DFT results

When ScHfReC3 [P-6m2, #187] is calculated with DFT-r2SCAN, the unit cell volume is 136.4 Å³ and the number of atoms in the cell is 12.
When Ba4TeSe3 [R-3m, #166] is calculated with r²SCAN+D3(BJ)-ATM+SOC, the unit cell volume (hexagonal axes) is 909.0 Å³ and the number of formula units Z is 3.
We ran SevenNet-l3i5 (machine-learned potential) on TiIrO3 [R3c, #161] and found that its cell volume (hexagonal axes, 30 atoms) is 322.9 Å³.
When Zn3S2Te [Imm2, #44] is calculated with DFT-PBEsol, the unit cell volume is 261.8 Å³, the number of atoms in the cell is 12 and the volume per atom is 21.82 Å³.
We ran DFT-r2SCAN on HfNbB4 [P6/mmm, #191] and found that its unit cell volume (6 atoms) is 57.24 Å³.
We ran DFT-r2SCAN on NiPt2 [R-3m] and found that its cell volume V (hexagonal axes) is 127.5 Å³, its number of formula units Z is 3 and its volume per atom is 14.17 Å³.
We ran r²SCAN+rVV10 on Ca2Y2S5 [P4/m, #83] and found that its unit-cell volume (18 atoms) is 436.0 Å³.
We ran HSE06+D3(BJ) on In2Bi2S5 [P-3m1, #164] and found that its conventional cell volume is 208.1 Å³, its number of formula units Z is 1 and its volume per atom is 23.12 Å³.
When ZnAlAsS [R3m, #160] is calculated with DFT-r2SCAN, the volume of the unit cell (hexagonal axes, 12 atoms) is 255.0 Å³ and the volume per atom is 21.25 Å³.
We ran DFT-r2SCAN on Rb2AgNiF6 [Fm-3m, #225] and found that its volume of the unit cell (Z = 4) is 596.4 Å³.
We ran DFT-r2SCAN on Tc5RuSb [P2_1/m, #11] and found that its volume of the conventional unit cell is 1148 Å³ and its number of formula units Z is 10.
When RbGeI3 [P212121] is calculated with r²SCAN+rVV10, the volume of the conventional unit cell is 763.6 Å³ and the number of atoms in the cell is 20.
We ran DFT-r2SCAN on Ba2Cu2BiS5 [C2/m] and found that its cell volume V is 473.5 Å³ and its number of formula units Z is 2.
We ran DFT-PBEsol on Hf4Ta2Nb2SiGe3 [C2, #5] (remark: doubtful: it relaxed to a cell whose proportions differ from the given one's by over 8%) and found that its volume of the unit cell is 425.6 Å³, its number of atoms in the cell is 24 and its volume per atom is 17.73 Å³.
We ran optB86b-vdW on rhombohedral LiNbO3 [R3c, #161] and found that its unit cell volume (hexagonal axes, Z = 6) is 318.6 Å³.
We ran DFT-HSE06 on LaGaO3 [P6_3/mmc, #194] and found that its volume of the conventional unit cell (10 atoms) is 141.0 Å³.
When BaY2O3 [C2/m, #12] is calculated with DFT-HSE06, the unit cell volume (12 atoms) is 189.4 Å³.
We ran revTPSS on CsRb2Na3As2 [R-3m, #166] and found that its cell volume (hexagonal axes) is 929.9 Å³ and its number of formula units Z is 3.
When Nb3Mo2Rh [P4/mmm, #123] is calculated with DFT-PBEsol, the conventional cell volume (6 atoms) is 96.68 Å³.
We ran MACE-MPA-0 (machine-learned potential) on Ba2BiNbO6 [C2/m, #12] and found that its conventional cell volume is 328.4 Å³ and its number of formula units Z is 2.
When RbTl3Cr2V2Cl12 [Pm, #6] is calculated with DFT-r2SCAN, the unit cell volume (Z = 1) is 515.0 Å³.
When DyPdGe [Pmmn] is calculated with DFT-r2SCAN, the unit cell volume is 462.5 Å³ and the number of atoms in the cell is 24.
When h-TiAl2 is calculated with vdW-DF2, the cell volume V is 200.0 Å³ and the number of atoms in the cell is 12.
We ran DFT-r2SCAN on CdH2 [Fm-3m, #225] and found that its unit cell volume is 129.0 Å³, its number of atoms in the cell is 12 and its volume per atom is 10.75 Å³.
We ran PET-MAD-S 1.6 (machine-learned potential) on Mo2AlN [P-6m2, #187] and found that its volume of the unit cell is 50.36 Å³, its number of atoms in the cell is 4 and its volume per atom is 12.59 Å³.
We ran DFT-PBEsol on AlN [F-43m] and found that its volume of the conventional unit cell is 83.89 Å³ and its number of formula units Z is 4.
We ran r²SCAN+rVV10 on h-BN [P6_3/mmc, #194] and found that its volume of the conventional unit cell (4 atoms) is 35.39 Å³ and its volume per atom is 8.849 Å³.
We ran DFT-PBEsol on TaW2Mo13 [P4/mmm, #123] and found that its volume of the unit cell is 247.7 Å³ and its number of atoms in the cell is 16.
We ran DFT-r2SCAN on Ag2SeCl [P21/c] and found that its unit cell volume (16 atoms) is 357.9 Å³.
We ran MS-B86bl on Ni2GeO4 [Fd-3m, #227] and found that its conventional cell volume is 568.1 Å³, its number of formula units Z is 8 and its volume per atom is 10.15 Å³.
We ran DFT-HSE06 on alpha-SrSiO3 [C2/c] and found that its unit cell volume is 898.3 Å³ and its number of formula units Z is 12.
We ran DFT-HSE06 on Li2InAlSSe3 [P1, #1] and found that its unit cell volume is 190.1 Å³, its number of formula units Z is 1 and its volume per atom is 23.76 Å³.